DFT results

With HSE06, we obtain for CdAlSbSe (R3m) a theoretical direct band gap of 1.24 eV and a theoretical SOC-corrected band gap of 1.03 eV.